First-principles data

## YAcNa<sub>2</sub>Te<sub>4</sub> (P2/m, monoclinic)
MS0 results
remark: doubtful
electron band mass: 0.48 m_e

## HgAg<sub>3</sub> (P2/m, monoclinic)
r²SCAN results
ρ<sub>calc</sub>: 11.87 g/cm^3
energy relative to competing phases: 18 meV atom⁻¹
E<sub>coh</sub> per atom: 2.25 eV per atom
density of states at the Fermi level: 0.26 per eV per atom
measured: HgAg3 (luanheite): density = 12.57 g/cm³ (from X-ray cell)

## Tl2HgSiSe4 (I-42m)
r2SCAN + spin-orbit coupling results
remark: The undoped crystal's own electrons and holes change the coefficient by 10 μV/K or more up to 10¹⁸ per cm³ at 900 K, and the second set's often at heavier doping and lower temperature too. Those values hang on the gap, and on giving electrons and holes the same relaxation time. r2SCAN usually makes a gap too narrow. HSE06 gives these bands a gap of 1.10 eV
S<sub>a</sub> (undoped, 600 K): 134 μV/K
S<sub>a</sub> (undoped, 900 K): 13 μV/K
Seebeck coefficient along c at zero doping and T = 600 K: -736 μV/K
Seebeck coefficient along c at zero doping and T = 900 K: -505 μV/K

## Ag2CuS2 (Immm)
r²SCAN results
4d orbital population per Ag atom (occupied states): 9.8
occupied Ag 4d band centre relative to E<sub>F</sub>: -4.19 eV
3d orbital population per Cu atom (occupied states): 9.5
occupied Cu 3d band centre relative to E<sub>F</sub>: -2.93 eV
3p orbital population per S atom (occupied states): 4.9
occupied S 3p band centre relative to E<sub>F</sub>: -3.90 eV